Calculated properties

Task: estimate the r²SCAN+U result for SrNi2(PO4)2 (P-1, No. 2) (absolute temperature 600 K).
Answer: cubic anharmonic force as a percentage of the harmonic force at classical thermal displacements 19, four-phonon percentage of the total scattering rate of heat-carrying phonons 21 and 100 × κC/(κP + κC) 39

Q: What does r²SCAN give for LaCo3Si7 (R-3c)?
A: The absorption cross section per unit volume of a small sphere in water from 400 to 700 nm is 7.4 μm²/μm³ and the absorption cross section per unit volume of a small sphere in water from 700 to 1350 nm is 2.9 μm²/μm³.

Task: estimate the r²SCAN+rVV10 result for C22H12Cl2N2O (P-1, No. 2).
Answer: principal component of the electric field gradient at the oxygen site -18.0 ×10²¹ V/m², asymmetry parameter η of the O EFG tensor 0.21, magnitude of CQ(O) 11.2 MHz and frequency of the uppermost O NQR line 3.32 MHz

Task: estimate the GGA-PBEsol result for CaPbP2O8 (C2/c) (on the lattice of CaGeP2O8).
Answer: calculated lowest direct bandgap 2.386 eV

Q: What does HSE give for V7Pt (I4/mmm, No. 139)?
A: The calculated band gap is 0.0 eV.

Q: What does MACE-MPA-0 (machine-learned potential) give for CaAlCl5 (C2/c, No. 15)?
A: The cell volume per atom is 26 Å^3/atom.

Task: estimate the r²SCAN+rVV10 result for PaHIBr (R3m, No. 160).
Answer: absolute local spin moment on Pa including SOC 1.10 Bohr magnetons and net spin magnetic moment including spin–orbit interaction 1.94 μB per formula unit

Task: estimate the r²SCAN shifted to the HSE06 gap result for RbCr3S3 (P6_3/m, No. 176).
Answer: calculated E_onset − Eg 0.01 eV, absorption threshold for vertical transitions at α = 10 μm⁻¹ 2.14 eV and photovoltaic efficiency limit of a 0.5 μm film from direct optical transitions 25.3 %

Q: What does r²SCAN give for a rhodium-for-germanium substitution in alpha-GeTe (1 of 16 replaced)?
A: The unit-cell parameter a is 4.162 Å, the c-axis lattice parameter is 10.70 Å, the mean distance between the dopant and its 6 nearest neighbours is 2.808 Å and the relative change in volume per atom is -4.771 %.

Q: What does SCAN give for Mn2C (Pnnm, No. 58) (under uniaxial strain of +1.6% in the [010] direction, other dimensions fixed)?
A: The density of states N(E) averaged over approximately EF ± 0.2 eV is 0.466 states/eV per atom, the spin polarization around the Fermi energy is -18.26 % and the maximum spin magnetic moment on a single atom is 2.797 Bohr magnetons.

Task: estimate the r²SCAN+rVV10 result for the α-CdP2 (100)/orthorhombic Na2S5 (001) interface.
Answer: work of separation 0.466 J/m2, shortest interfacial contact distance 2.62 Å and interface dipole potential step ΔV 0.875 eV

Q: What does r²SCAN give for ScPd6Au5 (Immm, No. 71)?
A: The mean Bader atomic volume of scandium is 9.8 Å3, the mean Bader atomic volume of palladium is 15.9 Å3 and the mean Bader atomic volume of gold is 17.9 Å3.

Task: estimate the r²SCAN result for PbGdCuS3 (Cmcm).
Answer: energy offset ΔE to the next same-spin valence band 0.00 eV

Task: estimate the HSE result for LiMn3Ti2O10 (P1, No. 1).
Answer: calculated minimum direct energy gap 3.49 eV

Task: estimate the r²SCAN+rVV10 result for BaPb2GeCl8 (P2/m, No. 10).
Answer: electron density-of-states effective mass 3.8 m₀, conduction-band effective DOS at 300 K 1.8e+20 cm^-3, gap to the next-higher conduction band 0.07 eV, hole eff. mass 3.7 m₀, mdh* 6.7 m₀ and effective valence band density of states (300 K) 4.3e+20 cm^-3

Task: estimate the r²SCAN+rVV10 result for Y2InS (R3m, No. 160).
Answer: Drude plasma frequency 3.52 eV, Fermi velocity vF (rms) 4.83 ×10⁵ m/s, resistivity–mean free path product (ρλ) 20.2 ×10⁻¹⁶ Ω m², plasma frequency along the direction where it is lowest 2.52 eV, maximum plasma energy ħω_p 3.93 eV and ρλ product along the best axis 16.9 ×10⁻¹⁶ Ω m²